{"compound": "palmierite-type Ba3V2O8", "method": "r2SCAN+rVV10, harmonic", "highest lattice vibrational frequency from the r2SCAN meta-GGA [1/cm]": 938, "entropy of lattice vibrations at 298 K at the r2SCAN level [J/(mol K)]": 330, "frequency of the most unstable phonon mode from r2SCAN (negative, or 0 if all modes are stable) [1/cm]": 0, "harmonic lattice heat capacity per unit volume CV/V at 298 K (r2SCAN including dispersion) [MJ/(m³·K)]": 2.066}
{"compound": "Ag2FeGeSe4", "space_group": "Pmn21", "measured": "Ag2FeGeSe4 (phase not stated): standard entropy = 307 J/(mol K) (298 K, first of two phase regions, EMF of galvanic cells)", "method": "r²SCAN", "S_vib at 50 K [J/(mol K)]": 63.2, "S_vib at 100 K [J/(mol K)]": 142.4, "S_vib at 200 K [J/(mol K)]": 256.0, "S_vib at 298 K [J/(mol K)]": 330.4, "S_vib at 600 K [J/(mol K)]": 466.4, "S_vib at 1000 K [J/(mol K)]": 568.0}
{"compound": "FeTi2Si2", "space_group": "P4/mbm", "system": "(100) slab, 9.0 Å thick film", "method": "PBEsol+DMFT", "Sommerfeld coefficient γ [mJ/(mol K²)]": 27.850}
{"compound": "PrPt2", "space_group": "Fd-3m", "method": "r²SCAN", "remark": "4f levels left out", "E_hull [meV per atom]": 0.0, "DOS at EF [per eV per atom]": 0.26, "band value of the electronic specific heat coefficient [mJ/(mol K²)]": 1.83, "density ρ [g/cm3]": 14.93, "formation enthalpy with spin-orbit coupling [eV per atom]": -1.082}
{"compound": "Mg6PdAu5", "space_group": "Immm", "method": "r²SCAN", "E_hull [meV per atom]": 0.0, "E_coh [eV per atom]": 3.25, "DOS at EF [per eV per atom]": 0.28, "band value of the electronic specific heat coefficient [mJ/(mol K²)]": 7.9, "density ρ [g/cm3]": 9.97, "formation enthalpy with spin-orbit coupling [eV per atom]": -0.636}
{"compound": "SrAlIrO6", "space_group": "P312", "method": "r²SCAN", "E_hull [meV per atom]": 65, "E_coh [eV per atom]": 5.23, "DOS at EF [per eV per atom]": 0.27, "band value of the electronic specific heat coefficient [mJ/(mol K²)]": 5.67, "density ρ [g/cm3]": 5.64, "formation enthalpy with spin-orbit coupling [eV per atom]": -1.963}
{"compound": "anti-Ruddlesden–Popper Ca4As2O", "space_group": "I4/mmm", "method": "PBEsol", "minimum optical phonon frequency ω_min at the Γ point (imaginary modes negative) [1/cm]": 103.8, "average linear thermal expansion coefficient at room temperature [ppm/°C]": 16.17, "linear thermal expansion coefficient perpendicular to the c axis at room temperature [ppm/°C]": 7.945, "linear thermal expansion coefficient parallel to the c axis at room temperature [ppm/°C]": 32.63, "mode-averaged Grüneisen parameter at room temperature": 1.734, "Cp at room temperature [J/(mol K)]": 164.92}
{"compound": "CaPtGeSi2", "space_group": "I4mm", "method": "r²SCAN", "E_hull [meV per atom]": 56, "E_coh [eV per atom]": 4.84, "DOS at EF [per eV per atom]": 0.27, "band value of the electronic specific heat coefficient [mJ/(mol K²)]": 3.15, "density ρ [g/cm3]": 6.59, "formation enthalpy with spin-orbit coupling [eV per atom]": -0.640}
{"compound": "Cs2UTe3O12", "space_group": "R-3m", "method": "r²SCAN", "E_hull [meV per atom]": 9, "E_coh [eV per atom]": 4.44, "DOS at EF [per eV per atom]": 0.09, "band value of the electronic specific heat coefficient [mJ/(mol K²)]": 3.8, "density ρ [g/cm3]": 6.02, "formation enthalpy with spin-orbit coupling [eV per atom]": -1.785}
{"compound": "Y2Co5P2", "space_group": "P4/mmm", "method": "PBEsol+DMFT", "Sommerfeld coefficient γ [mJ/(mol K²)]": 26.433}
{"compound": "ScPdGa", "space_group": "P63/mmc", "method": "PBEsol+DMFT", "Sommerfeld coefficient γ [mJ/(mol K²)]": 3.153}
{"compound": "Sb3Te2", "space_group": "R-3m", "method": "r2SCAN+rVV10, quasi-harmonic to first order, at constant pressure, with the electrons' part, if any", "r2SCAN-calculated heat capacity Cp at room temperature [J/(mol K)]": 127.0}
{"compound": "Ti2Pd6Cu", "space_group": "Fmmm", "method": "r²SCAN", "E_hull [meV per atom]": 80, "E_coh [eV per atom]": 4.71, "DOS at EF [per eV per atom]": 0.51, "band value of the electronic specific heat coefficient [mJ/(mol K²)]": 10.80, "density ρ [g/cm3]": 10}
{"compound": "CaCu5In7", "space_group": "Imm2", "method": "r²SCAN", "E_hull [meV per atom]": 60, "E_coh [eV per atom]": 3.07, "DOS at EF [per eV per atom]": 0.29, "band value of the electronic specific heat coefficient [mJ/(mol K²)]": 8.8, "density ρ [g/cm3]": 7.90}
{"compound": "ordered Al0.5In0.5N", "space_group": "Pmn21", "method": "PBEsol", "minimum optical phonon frequency ω_min at the Γ point (imaginary modes negative) [1/cm]": 99.83, "average linear thermal expansion coefficient at room temperature [ppm/°C]": 3.582, "mode-averaged Grüneisen parameter at room temperature": 0.755, "Cp at room temperature [J/(mol K)]": 35.44, "S(298.15 K) [J/(mol K)]": 33.28}
{"compound": "Sc3VHf3N8", "space_group": "R-3m", "method": "PBEsol+DMFT", "Sommerfeld coefficient γ [mJ/(mol K²)]": 18.05}